Simulation summary

## NBrCl [P-1]
r2SCAN+D4 results
mean atomic volume: 27.5 Å3/atom

## Ti3MoRh [Cmcm]
DFT-r2SCAN results
3d-projected electron count per Ti site in the occupied bands: 2.8
band center ε_3d − EF of occupied Ti states: -1.67 eV
4d-projected electron count per Mo site in the occupied bands: 5.6
band center ε_4d − EF of occupied Mo states: -1.67 eV
4d-projected electron count per Rh site in the occupied bands: 8.2
band center ε_4d − EF of occupied Rh states: -3.29 eV

## Al2C [P63/mmc]
DFT-r2SCAN results
B/G: 1.29
vl: 9.79 km s⁻¹
shear wave velocity: 6.05 km s⁻¹
average acoustic velocity: 6.67 km s⁻¹
Debye temperature: 842 K
minimum lattice thermal conductivity: 2.2 W/(m·K)

## Ag₅(SeO₄)F₂ [Amm2]
DFT-r2SCAN results
ħω_p (intraband, unscreened): 2.73 eV
minimum unscreened ħω_p over polarizations: 1.66 eV
lowest bulk plasmon energy: 1.61 eV
interband absorption onset energy: 3.09 eV
energy width of the transparent range above the plasmon: 1.48 eV
total solar absorptance of an opaque surface: 70 %

## Mg3Nb6O11 [P-3m1], N on O's site, site 3f at 0.5 0 0.5, in the growth that favours it most
r2SCAN with HSE06 band edges results
remark: further charges may be stable
defect formation energy at the valence band maximum (q = -1): 1.30 eV

## Cu₅Au₂Ga₂ [P1̄]
DFT-r2SCAN results
interband contribution to ε2 at 3 eV: 10
interband contribution to ε2 at 5 eV: 5.7

## La2MgCoAl [P4/mmm]
DFT-r2SCAN results
mean Bader charge on lanthanum atoms: 1.00 e
mean Bader charge on magnesium atoms: -0.38 e
mean Bader charge on cobalt atoms: -2.18 e
mean Bader charge on aluminum atoms: 0.56 e

## Li₃RhH₄ [Cmcm]
r2SCAN with spin–orbit coupling results
remark: The undoped crystal's own electrons and holes change the coefficient by 10 μV/K or more up to 10¹⁹ per cm³ at 600 K and up to 10²⁰ at 900 K, and the second set's often at heavier doping and lower temperature too. Those values, of which some even have their sign reversed, hang on the gap, and on giving electrons and holes the same relaxation time. r2SCAN usually makes a gap too narrow. HSE06 gives these bands a gap of 1.00 eV
undoped electrical conductivity over relaxation time along the c axis at room temperature: 6.2e-05 ×10¹⁸ per Ω m s
undoped electrical conductivity over relaxation time along the c axis at 600 K: 0.021 ×10¹⁸ per Ω m s
undoped electrical conductivity over relaxation time along the c axis at 900 K: 0.17 ×10¹⁸ per Ω m s

## AgNi₄Zn₅ [P4/mmm]
DFT-PBEsol results
bulk modulus: 155 GPa

## Fe3Pt2Ni [C2/m], at 6 GPa
MACE-MPA-0 (machine-learned potential) results
mean atomic volume: 13.0 Å3/atom

## BaZn3 [Pmmn]
DFT-r2SCAN results
temperature coefficient of resistivity at room temperature: 0.34 % per K
resistivity ρ at T = 77 K: 9.4 micro-ohm cm
8 nm wire resistivity at room temperature along the best of three axes: 40 micro-ohm cm
300 K current-weighted mean free path of conduction electrons: 3.9 nm
τ_Drude (300 K): 5.9 fs
electronic thermal conductivity κe at room temperature estimated using the Wiedemann-Franz law: 17 W/(m·K)

## CsMg₄PAs₂ [P4/mmm]
DFT-r2SCAN results
remark: doubtful
electron band mass: 0.36 m_e

## AgMnO4 [P21/c], C on O's site, site 4e at 0.2 0.65 0.09, in equilibrium with the phases into which the crystal would decompose
r2SCAN with HSE06 band edges results
defect formation energy at the valence band maximum (q = +2): 6.53 eV
defect formation energy at the valence band maximum (q = +1): 6.90 eV
defect formation energy at the valence band maximum (q = 0): 7.92 eV

## CaMg2Ag2Sn2 [R-3m]
DFT-r2SCAN results
ΔEf: -0.34 eV atom⁻¹

## glassy Al₂HfO₅, substitutional Mo impurity at the Al site
DFT-HSE06 results
remark: this method missed its lab check; a learned potential made the glass
standard deviation of the vertical -1 → 0 trap level above the valence band edge, taken over sites: 0.27 eV

## WNiP₂ [P6₃/mmc]
r2SCAN with spin–orbit coupling results
remark: The undoped crystal's own electrons and holes change the coefficient by 10 μV/K or more up to 10²¹ per cm³ at 300 K, up to 10²¹ at 600 K and up to 10²¹ at 900 K, and the second set's often at heavier doping and lower temperature too. Those values, of which some even have their sign reversed, hang on the overlap, and on giving electrons and holes the same relaxation time. r2SCAN can close a real gap. HSE06 gives these bands no gap
intrinsic conductivity per unit relaxation time (σ/τ) at room temperature: 230 ×10¹⁸ per Ω m s
intrinsic conductivity per unit relaxation time (σ/τ) at T = 600 K: 230 ×10¹⁸ per Ω m s
intrinsic conductivity per unit relaxation time (σ/τ) at T = 900 K: 230 ×10¹⁸ per Ω m s